Compound, Symmetry, Functional, Remark, Result
monoclinic AuGeSiP3, Cm, r2SCAN, -, unit cell volume 238.1 Å³; number of formula units Z 2
tetragonal TlCuSe, P4/nmm, BEEF-vdW, -, unit-cell volume 148.7 Å³; number of formula units Z 2
KCoNiAs2, I-4m2, r2SCAN, -, unit-cell volume 197.9 Å³; number of atoms in the cell 10
monoclinic SrLaAu2Sn2, C2/m, PBEsol, -, unit cell volume (12 atoms) 312.9 Å³; volume per atom 26.07 Å³
rock-salt ZrN, -, r2SCAN, -, conventional cell volume (Z = 4) 96.57 Å³
orthorhombic TaMoCo5Pt, Amm2, r2SCAN, doubtful, cell volume V 198.4 Å³; number of atoms in the cell 16
cubic DyUO4, Fd-3m, r2SCAN, -, unit cell volume (Z = 16) 1222 Å³
orthorhombic Fr3AuSi4, Pmmn, r2SCAN, -, unit cell volume 593.9 Å³; number of atoms in the cell 16
monoclinic Mg2Zn4SSe2Te3, Pm, PBEsol, -, volume of the unit cell (12 atoms) 310.5 Å³
monoclinic BaCrF4, C2/m, r2SCAN+U, -, unit cell volume (Z = 2) 211.0 Å³
trigonal Pd2AuIn2, P3m1, LDA, -, unit cell volume (5 atoms) 92.17 Å³
tetragonal ordered Ba0.8Ca0.2O, I4/m, rigid-ion Morse (force field), -, volume of the unit cell (20 atoms) 385.5 Å³
tetragonal LaPt2P2, P4/nmm, r2SCAN, -, unit cell volume (10 atoms) 180.4 Å³
trigonal YCuS2, P3m1, PBEsol, -, volume of the unit cell (4 atoms) 77.95 Å³
NpH3, P-3m1, r2SCAN, -, cell volume (Z = 2) 79.19 Å³
tetragonal TiPt2Zn, I4/mmm, r2SCAN, -, cell volume V 117.3 Å³; number of atoms in the cell 8
cubic Y3MgH4, P-43m, r2SCAN, -, unit cell volume (8 atoms) 139.0 Å³
CdZn3S2Se2, R3m, r2SCAN+rVV10, -, volume of the unit cell (hexagonal axes) 532.5 Å³; number of formula units Z 3; volume per atom 22.19 Å³
tetragonal Ba2RuMnBi4, I-4m2, MACE-MPA-0 (machine-learned potential), -, unit cell volume (Z = 2) 509.1 Å³
hexagonal ZrTe2, P6_3/mmc, r2SCAN+rVV10, -, unit cell volume (6 atoms) 188.9 Å³
cubic ScAl3N4, Pm-3m, PET-MAD-S 1.6 (machine-learned potential), -, cell volume V 73.12 Å³; number of formula units Z 1
wurtzite ZnSe, -, r2SCAN, -, cell volume V 91.08 Å³; number of formula units Z 2
tetragonal La2Li3AlGe4, P-4m2, r2SCAN, -, conventional cell volume (Z = 1) 194.1 Å³
L12 Ni3Ga, -, LDA, -, cell volume V (Z = 1) 42.70 Å³
monoclinic ordered MgMo0.5W0.5Se4, C2, r2SCAN+rVV10, -, volume of the conventional unit cell (24 atoms) 592.2 Å³; volume per atom 24.68 Å³
trigonal Ga3PAsSb, P3m1, PET-OMat-S (machine-learned potential), -, unit cell volume (6 atoms) 148.9 Å³
rhombohedral Rh4Ga3Ge, R3, r2SCAN, -, unit cell volume (hexagonal axes) 340.1 Å³; number of formula units Z 3
trigonal BeZn2Se2Te, P3m1, PET-OMAD-S (machine-learned potential), -, unit cell volume (6 atoms) 133.6 Å³
cubic PdPtZnGa, F-43m, r2SCAN, -, volume of the conventional unit cell 228.8 Å³; number of atoms in the cell 16
HgSnSe, Cmme, r2SCAN, -, unit cell volume (12 atoms) 331.6 Å³
orthorhombic AgAlSeS, I2_12_12_1, r2SCAN, -, cell volume 364.2 Å³; number of atoms in the cell 16
orthorhombic BaHfTe3, Pnma, PET-OMat-S (machine-learned potential), -, conventional cell volume (20 atoms) 696.7 Å³; volume per atom 34.84 Å³